First-principles data

PBEsol+DMFT run on AlNi in Pmmn finished: electronic heat capacity coefficient γ = 3.164 mJ/(mol K²)
r2SCAN+rVV10 run on CaLa2Se4 in P2/m finished: isochoric heat capacity (50 K) = 71.4 J/(mol K), isochoric heat capacity (100 K) = 132.3 J/(mol K), isochoric heat capacity (200 K) = 162.4 J/(mol K), isochoric heat capacity (298 K) = 168.7 J/(mol K), isochoric heat capacity (600 K) = 172.9 J/(mol K), isochoric heat capacity (1000 K) = 174.3 J/(mol K)